Simulation summary

Calculations on the lead tin mercury telluride Pb2SnHg2Te5 (R3m) with SevenNet-l3i5 (machine-learned potential) yield a wavenumber of the lowest-lying optical phonon at the Brillouin zone centre (negative if imaginary) of -42.67 cm-1.
Calculations on ScSbNi2O6 (R3) with HSE06 (remark: not the ground state) yield a wavenumber of the lowest-lying optical phonon at the Brillouin zone centre (negative if imaginary) of 178.3 cm-1.
Calculations on the Ag-Cu compound AgCu7 (P4/mmm) with SevenNet-0 (machine-learned potential) yield a wavenumber of the lowest-lying optical phonon at the Brillouin zone centre (negative if imaginary) of 55.26 cm-1.
With MACE-MPA-0 (machine-learned potential), we obtain for the yttrium silver oxide YAgO2 (P2/m) a wavenumber of the lowest-lying optical phonon at the Brillouin zone centre (negative if imaginary) of -91.70 cm-1.